First-principles data

tetragonal AlGaAs₂ (100) [zincblende (110)] deposited on orthorhombic Au₂O₃ (110)
functional: r²SCAN+rVV10
minimum atom–atom distance between film and substrate: 1.71 Å

cubic SrGe₂S₅ in Fd3̄m, No. 227
functional: r²SCAN+rVV10
average electron effective mass: 1.10 m0

MnSn3O8 in Cmmm
functional: r²SCAN+rVV10
largest atomic magnetic moment: 2.46 Bohr magnetons
magnetic polarization J: 0.00 T
energy of the lowest non-ferromagnetic order relative to the ferromagnetic state: -25 meV per magnetic atom

trigonal ZrSn₂S₂Se₄ in P3m1, No. 156
functional: optB86b-vdW
volume: 24.9 Å3/atom

monoclinic FeCo₂ in C2/m, No. 12
functional: r2SCAN meta-GGA
bulk modulus: 198 GPa

triclinic AgCdCl₆ in P1̄, No. 2
functional: r²SCAN+rVV10
calculated energy gap: 0.60 eV

rhombohedral Zn₂SeS in R3m, No. 160, native S interstitial, in the growth limit that most favours this defect
functional: r²SCAN with HSE06 band edges
E_f(q = +2, E_F = E_VBM): 2.37 eV
E_f(q = +1, E_F = E_VBM): 2.05 eV
E_f(q = 0, E_F = E_VBM): 2.35 eV
E_f(q = -2, E_F = E_VBM): 7.64 eV

tetragonal InGaAlBN₄ in I4̄, No. 82
functional: rev-vdW-DF2
volume: 10.7 Å3/atom

La2TaS6 in P21/c
functional: r2SCAN meta-GGA
electric field gradient (EFG) V_zz at lanthanum nuclei: 6.16 ×10²¹ V/m²
(V_xx − V_yy)/V_zz at the La site: 0.69
La NQCC (absolute value): 30.7 MHz
frequency of the uppermost La NQR line: 6.24 MHz
electric field gradient (EFG) V_zz at tantalum nuclei: 13.9 ×10²¹ V/m²
(V_xx − V_yy)/V_zz at the Ta site: 0.43

orthorhombic Sc₅Ga₆Al in Immm, No. 71
functional: r2SCAN meta-GGA
maximum spin moment within an atomic sphere: 0.26 Bohr magnetons

VO(SO4)·3H2O in P21/c
functional: HSE06 hybrid DFT
calculated lowest direct bandgap: 4.54 eV

CdInSbTe in R3m
functional: r²SCAN+rVV10
electric field gradient (EFG) V_zz at cadmium nuclei: -4.84 ×10²¹ V/m²
(V_xx − V_yy)/V_zz at the Cd site: 0.00
electric field gradient (EFG) V_zz at indium nuclei: 8.02 ×10²¹ V/m²
(V_xx − V_yy)/V_zz at the In site: 0.00
In NQCC (absolute value): 150 MHz
frequency of the uppermost In NQR line: 24.9 MHz

monoclinic SrBiAuTe₃ in P2₁/m, No. 11
functional: r²SCAN + spin-orbit coupling
valence-band spin splitting: 0.00 meV
valence-band spin-splitting coefficient α: 0.00 eV Å
SOC-induced conduction-band spin splitting: 0.00 meV
conduction-band spin-splitting coefficient α: 0.00 eV Å

orthorhombic MgSiPAs in I2₁2₁2₁, No. 24
functional: DFT (PBEsol)
average electron effective mass: 0.34 m0

monoclinic RbAg₃S₂ in C2/m, No. 12, S-site Cl, 4i, frac. coords. 0.48 0 0.77, growth conditions minimizing the defect's E_form
functional: r²SCAN with HSE06 band edges
E_f(q = +1, E_F = E_VBM): 0.57 eV
E_f(q = 0, E_F = E_VBM): 1.69 eV
E_f(q = -1, E_F = E_VBM): 3.06 eV

orthorhombic NiPt₂Cu₅ in Pbam, No. 55
functional: r2SCAN meta-GGA
on-site magnetic moment m_Ni: 0.65 Bohr magnetons
on-site magnetic moment m_Pt: 0.06 Bohr magnetons

triclinic C₂₀H₃₆N₄O₄P₂S₄ in P1̄, No. 2
functional: HSE06 hybrid DFT
calculated energy gap: 3.40 eV

tetragonal La₂YPt₃Ge₄ in P4̄m2, No. 115
functional: r2SCAN meta-GGA
real permittivity ε′ at 633 nm: 0.63
absorptive part ε_2 of the complex permittivity for 633 nm light: 17

triclinic C₁₅H₉Br₃N₂O₄S in P1̄, No. 2
functional: HSE06 hybrid DFT
calculated lowest direct bandgap: 3.42 eV
calculated E_g^SOC: 3.41 eV

cubic Bi₂CdSe₄ in Fd3̄m, No. 227
functional: r²SCAN+rVV10
elastic shear modulus: 13 GPa
modulus of elasticity in tension: 37 GPa

orthorhombic CoBO₃ in Ama2, No. 40
functional: r2SCAN meta-GGA
enthalpy of formation: -1.81 eV/atom

orthorhombic Ba₂SrO₃ in Immm, No. 71, O-site F, Wyckoff 4j, (x, y, z) = (0.5, 0, 0.15), defect E_f minimized over growth conditions
functional: r²SCAN with HSE06 band edges
remark: further charges may be stable
E_f(q = +1, E_F = E_VBM): -2.98 eV

trigonal Hg₃Mg₅S₇Se in P3m1, No. 156, -2% (0001) biaxial strain
functional: rSCAN
average electron effective mass: 0.21 m0

orthorhombic BiCuPdS₃ in P2₁2₁2₁, No. 19
functional: r2SCAN meta-GGA
K/G: 2.66
speed of sound (longitudinal): 3.75 km/s
sound velocity v_T (shear mode): 1.88 km/s
v_m: 2.11 km/s
Debye temperature θ_D: 230 K
κ_ph,min: 0.56 W/mK